Crystal; Symmetry; Case; Functional; Result
Hf3O3N2; Cmcm; -; r2SCAN; "constant-volume heat capacity (Cv, 50 K) 25.6 J/(mol K); constant-volume heat capacity (Cv, 100 K) 65.6 J/(mol K); constant-volume heat capacity (Cv, 200 K) 119.2 J/(mol K); constant-volume heat capacity (Cv, 298 K) 150.4 J/(mol K); constant-volume heat capacity (Cv, 600 K) 184.0 J/(mol K); constant-volume heat capacity (Cv, 1000 K) 193.6 J/(mol K)"
Rh3Co4Ni; Pm; -; PBEsol+DMFT; Sommerfeld coefficient γ 81.28 mJ/(mol K²)
Zr2V4Zn3C3; C2/c; -; r2SCAN; "distance to the convex hull 0.0 meV atom⁻¹; cohesive energy 5.38 eV per atom; electronic density of states at the Fermi level N(E_F) 0.45 per eV per atom; unrenormalised electronic heat capacity coefficient 12.7 mJ/(mol K²); theoretical density 6.62 g/cm³"
TiCu2Zn; P4/mmm; -; r2SCAN; "distance to the convex hull 75 meV atom⁻¹; cohesive energy 3.60 eV per atom; electronic density of states at the Fermi level N(E_F) 0.54 per eV per atom; unrenormalised electronic heat capacity coefficient 5.04 mJ/(mol K²); theoretical density 7.47 g/cm³"
Mg3SiO4F2; Pnma; -; r2SCAN; "constant-volume heat capacity (Cv, 50 K) 11 J/(mol K); constant-volume heat capacity (Cv, 100 K) 54 J/(mol K); constant-volume heat capacity (Cv, 200 K) 134 J/(mol K); constant-volume heat capacity (Cv, 298 K) 177 J/(mol K); constant-volume heat capacity (Cv, 600 K) 225 J/(mol K); constant-volume heat capacity (Cv, 1000 K) 240 J/(mol K)"
Co2Al2PbSi; Imma; -; PBEsol+DMFT; Sommerfeld coefficient γ 14.874 mJ/(mol K²)
V2Sn; I4/mmm; -; r2SCAN; "lowest ω_opt(Γ) (< 0 if imaginary) 183.4 cm⁻¹; average linear CTE at room temperature 8.606 ppm/°C; Grüneisen coefficient at a temperature of 300 K 1.677; Cp (300 K) 70.98 J/(mol K); entropy at 298.15 K 85.11 J/(mol K)"
TiNb2B2; P4/mbm; -; PBEsol+DMFT; Sommerfeld coefficient γ 9.045 mJ/(mol K²)
Ta4Au; -; (001) slab, about 11 Å thick ({110} on the underlying cubic axes), with Nb for the outermost Ta; PBEsol+DMFT; Sommerfeld coefficient γ 10.070 mJ/(mol K²)
YCoP; P63/mmc; -; r2SCAN; "distance to the convex hull 169 meV atom⁻¹; cohesive energy 5.16 eV per atom; electronic density of states at the Fermi level N(E_F) 0.49 per eV per atom; unrenormalised electronic heat capacity coefficient 3.48 mJ/(mol K²); theoretical density 5.88 g/cm³"
CsRb6Au2O; P1; -; r2SCAN; "distance to the convex hull 38 meV atom⁻¹; cohesive energy 1.93 eV per atom; electronic density of states at the Fermi level N(E_F) 0.44 per eV per atom; unrenormalised electronic heat capacity coefficient 10.5 mJ/(mol K²); theoretical density 3.48 g/cm³; E_form (SOC) -0.420 eV per atom"
Ni5GaAl4; P4/mmm; -; r2SCAN; "distance to the convex hull 6 meV atom⁻¹; cohesive energy 4.66 eV per atom; electronic density of states at the Fermi level N(E_F) 0.40 per eV per atom; unrenormalised electronic heat capacity coefficient 9.4 mJ/(mol K²); theoretical density 6.65 g/cm³"
HfNbMn4; P-3m1; -; r2SCAN; "distance to the convex hull 4 meV atom⁻¹; cohesive energy 4.40 eV per atom; electronic density of states at the Fermi level N(E_F) 0.67 per eV per atom; unrenormalised electronic heat capacity coefficient 9.54 mJ/(mol K²); theoretical density 8.91 g/cm³; E_form (SOC) -0.122 eV per atom"
VPd3Pt4; C2/m; -; r2SCAN; "distance to the convex hull 1 meV atom⁻¹; cohesive energy 5.25 eV per atom; electronic density of states at the Fermi level N(E_F) 0.84 per eV per atom; unrenormalised electronic heat capacity coefficient 15.84 mJ/(mol K²); theoretical density 16.19 g/cm³; E_form (SOC) -0.285 eV per atom"
Lu6Ni2Sn; Immm; -; PBEsol+DMFT at 600 K with a fixed double counting; "percentage of magnetic-ion-derived states at the poorer edge of the DMFT gap E_g, reported as 0 if E_g is zero or set by a wide band 0.00 %; electronic heat capacity coefficient by DMFT 18 mJ/(mol K²)"
Zr2TaVGe2; Immm; -; PBEsol+DMFT; Sommerfeld coefficient γ 8.454 mJ/(mol K²)
Sr2PuHfN4; P2/m; -; r2SCAN; "distance to the convex hull 35 meV atom⁻¹; cohesive energy 5.48 eV per atom; electronic density of states at the Fermi level N(E_F) 0.01 per eV per atom; unrenormalised electronic heat capacity coefficient 0.16 mJ/(mol K²); theoretical density 8.84 g/cm³; E_form (SOC) -1.460 eV per atom"
NaCrF6; Pnma; -; r2SCAN+U; "constant-volume heat capacity (Cv, 50 K) 43.2 J/(mol K); constant-volume heat capacity (Cv, 100 K) 85.6 J/(mol K); constant-volume heat capacity (Cv, 200 K) 136.0 J/(mol K); constant-volume heat capacity (Cv, 298 K) 160.8 J/(mol K); constant-volume heat capacity (Cv, 600 K) 187.2 J/(mol K); constant-volume heat capacity (Cv, 1000 K) 195.2 J/(mol K)"
Sr2CoScAsO3; P4/nmm; -; r2SCAN; "distance to the convex hull 0.0 meV atom⁻¹; cohesive energy 5.52 eV per atom; electronic density of states at the Fermi level N(E_F) 0.13 per eV per atom; unrenormalised electronic heat capacity coefficient 2.40 mJ/(mol K²); theoretical density 5.27 g/cm³"
NbRh5Ge; P4/mmm; -; r2SCAN; "distance to the convex hull 46 meV atom⁻¹; cohesive energy 5.85 eV per atom; electronic density of states at the Fermi level N(E_F) 0.57 per eV per atom; unrenormalised electronic heat capacity coefficient 9.52 mJ/(mol K²); theoretical density 10.82 g/cm³"
MgRhPdCu; F-43m; -; r2SCAN; "distance to the convex hull 91 meV atom⁻¹; cohesive energy 4.07 eV per atom; electronic density of states at the Fermi level N(E_F) 0.80 per eV per atom; unrenormalised electronic heat capacity coefficient 7.56 mJ/(mol K²); theoretical density 8.86 g/cm³"
Pt2Zn3Al; Fd-3m; -; r2SCAN; "distance to the convex hull 49 meV atom⁻¹; cohesive energy 3.84 eV per atom; electronic density of states at the Fermi level N(E_F) 0.31 per eV per atom; unrenormalised electronic heat capacity coefficient 4.38 mJ/(mol K²); theoretical density 11.1 g/cm³; E_form (SOC) -0.596 eV per atom"
V3Mo2Pd; P4/mmm; -; r2SCAN; "distance to the convex hull 50 meV atom⁻¹; cohesive energy 5.02 eV per atom; electronic density of states at the Fermi level N(E_F) 0.73 per eV per atom; unrenormalised electronic heat capacity coefficient 10.26 mJ/(mol K²); theoretical density 8.66 g/cm³"
V3PN; Cmcm; (110) surface, 5.9 Å film; PBEsol+DMFT; Sommerfeld coefficient γ 16.380 mJ/(mol K²)
Sr2HfO4; P42/ncm; -; r2SCAN, harmonic, at constant volume; isochoric heat capacity at 298 K from r2SCAN harmonic lattice dynamics 146.3 J/(mol K)
Y5Ga2Pb13; P4/mmm; element: Y; a learned potential, harmonic, at constant volume, without any electrons' part, on a structure that the potential relaxed and DFT didn't; harmonic heat capacity at 298 K by a learned potential 492 J/(mol K)
Fe2NiTe3; R-3c; -; PBEsol+DMFT; Sommerfeld coefficient γ 18.846 mJ/(mol K²)
CoPt2Al4; R-3m; +2.4% biaxial strain in the (0001) plane; PBEsol+DMFT; Sommerfeld coefficient γ 3.178 mJ/(mol K²)
ScZn2Sn; P4/mmm; -; r2SCAN; "distance to the convex hull 13 meV atom⁻¹; cohesive energy 2.94 eV per atom; electronic density of states at the Fermi level N(E_F) 0.27 per eV per atom; unrenormalised electronic heat capacity coefficient 2.56 mJ/(mol K²); theoretical density 6.70 g/cm³; E_form (SOC) -0.384 eV per atom"
hexagonal antiperovskite Ba3SbN; P63/mmc; -; r2SCAN, harmonic, at constant volume; isochoric heat capacity at 298 K from r2SCAN harmonic lattice dynamics 119.0 J/(mol K)
TmCoGa5; P4/mmm; -; r2SCAN; "distance to the convex hull 0.0 meV atom⁻¹; electronic density of states at the Fermi level N(E_F) 0.25 per eV per atom; unrenormalised electronic heat capacity coefficient 4.20 mJ/(mol K²); theoretical density 8.27 g/cm³"
LaIn2; Imma; -; r2SCAN; "S_vib(50 K) 25.2 J/(mol K); S_vib(100 K) 62.7 J/(mol K); S_vib(200 K) 110.1 J/(mol K); S_vib(298 K) 139.2 J/(mol K); S_vib(600 K) 190.8 J/(mol K); S_vib(1000 K) 228.9 J/(mol K)"